Crystal	Symmetry	Theory	Result
Hf₃TaN₂	Cmcm	r2SCAN	plasma frequency 4.14 eV; rms Fermi velocity 5.30 ×10⁵ m/s; resistivity times mean free path 15.7 ×10⁻¹⁶ Ω m²; lowest plasma frequency 3.18 eV; highest plasma frequency 5.55 eV; resistivity times mean free path along best axis 8.78 ×10⁻¹⁶ Ω m²
LaYPt	P4/nmm	r2SCAN	plasma frequency 4.14 eV; rms Fermi velocity 4.16 ×10⁵ m/s; resistivity times mean free path 12.6 ×10⁻¹⁶ Ω m²; lowest plasma frequency 3.63 eV; highest plasma frequency 5.00 eV; resistivity times mean free path along best axis 9.75 ×10⁻¹⁶ Ω m²
La₂Pt₁₅Ag₂	R3̄m	r2SCAN	plasma frequency 3.65 eV; rms Fermi velocity 3.78 ×10⁵ m/s; resistivity times mean free path 15.3 ×10⁻¹⁶ Ω m²; lowest plasma frequency 3.39 eV; highest plasma frequency 4.12 eV; resistivity times mean free path along best axis 12.1 ×10⁻¹⁶ Ω m²
ScAu₈Zn₄	I4/mmm	r2SCAN	plasma frequency 5.41 eV; rms Fermi velocity 7.78 ×10⁵ m/s; resistivity times mean free path 14.1 ×10⁻¹⁶ Ω m²; lowest plasma frequency 5.15 eV; highest plasma frequency 5.88 eV; resistivity times mean free path along best axis 11.9 ×10⁻¹⁶ Ω m²
LaRuSi₂	P2₁/m	r2SCAN	plasma frequency 3.41 eV; rms Fermi velocity 4.37 ×10⁵ m/s; resistivity times mean free path 21.4 ×10⁻¹⁶ Ω m²; lowest plasma frequency 2.73 eV; highest plasma frequency 3.84 eV; resistivity times mean free path along best axis 16.6 ×10⁻¹⁶ Ω m²
CrPaAsO₆	P3̄1c	r2SCAN+U	plasma frequency 1.23 eV; rms Fermi velocity 2.96 ×10⁵ m/s; resistivity times mean free path 96.2 ×10⁻¹⁶ Ω m²; lowest plasma frequency 1.20 eV; highest plasma frequency 1.29 eV; resistivity times mean free path along best axis 90.4 ×10⁻¹⁶ Ω m²
SrCa3Cu	Pm-3m	r2SCAN	plasma frequency 3.18 eV; rms Fermi velocity 5.29 ×10⁵ m/s; resistivity times mean free path 27.8 ×10⁻¹⁶ Ω m²; spin polarisation of current 28 %
MnNi₉Sb₂	P4/mmm	r2SCAN	plasma frequency 2.51 eV; rms Fermi velocity 2.44 ×10⁵ m/s; resistivity times mean free path 22.9 ×10⁻¹⁶ Ω m²; lowest plasma frequency 2.23 eV; highest plasma frequency 2.65 eV; resistivity times mean free path along best axis 19.7 ×10⁻¹⁶ Ω m²
Na₂TlNiO₄	P2/m	r2SCAN+U	plasma frequency 0.31 eV; rms Fermi velocity 1.27 ×10⁵ m/s; resistivity times mean free path 740 ×10⁻¹⁶ Ω m²; lowest plasma frequency 0.25 eV; highest plasma frequency 0.34 eV; resistivity times mean free path along best axis 604 ×10⁻¹⁶ Ω m²
CaCuGe₃	I4mm	r2SCAN	plasma frequency 5.56 eV; rms Fermi velocity 9.72 ×10⁵ m/s; resistivity times mean free path 18.1 ×10⁻¹⁶ Ω m²; lowest plasma frequency 2.36 eV; highest plasma frequency 6.60 eV; resistivity times mean free path along best axis 13.3 ×10⁻¹⁶ Ω m²
VCoNi₁₄	Amm2	r2SCAN	plasma frequency 3.63 eV; rms Fermi velocity 2.18 ×10⁵ m/s; resistivity times mean free path 9.97 ×10⁻¹⁶ Ω m²; lowest plasma frequency 3.00 eV; highest plasma frequency 4.01 eV; resistivity times mean free path along best axis 8.01 ×10⁻¹⁶ Ω m²
NbRh₃	P6₃/mmc	r2SCAN	plasma frequency 5.35 eV; rms Fermi velocity 5.19 ×10⁵ m/s; resistivity times mean free path 9.30 ×10⁻¹⁶ Ω m²; lowest plasma frequency 5.26 eV; highest plasma frequency 5.54 eV; resistivity times mean free path along best axis 8.37 ×10⁻¹⁶ Ω m²
Ir₂Si	Fm3̄m	r2SCAN	plasma frequency 9.12 eV; rms Fermi velocity 7.74 ×10⁵ m/s; resistivity times mean free path 5.19 ×10⁻¹⁶ Ω m²
La₈Ir₃PdTe₄	R3̄m	r2SCAN+rVV10	plasma frequency 3.39 eV; rms Fermi velocity 4.05 ×10⁵ m/s; resistivity times mean free path 18.6 ×10⁻¹⁶ Ω m²; lowest plasma frequency 3.31 eV; highest plasma frequency 3.54 eV; resistivity times mean free path along best axis 15.9 ×10⁻¹⁶ Ω m²
CaMg₂Rh	Cmcm	r2SCAN	plasma frequency 4.32 eV; rms Fermi velocity 6.15 ×10⁵ m/s; resistivity times mean free path 17.6 ×10⁻¹⁶ Ω m²; lowest plasma frequency 3.91 eV; highest plasma frequency 4.91 eV; resistivity times mean free path along best axis 15.5 ×10⁻¹⁶ Ω m²
La₄PdSn	P2₁/m	r2SCAN	plasma frequency 1.90 eV; rms Fermi velocity 2.06 ×10⁵ m/s; resistivity times mean free path 30.0 ×10⁻¹⁶ Ω m²; lowest plasma frequency 1.79 eV; highest plasma frequency 2.11 eV; resistivity times mean free path along best axis 25.3 ×10⁻¹⁶ Ω m²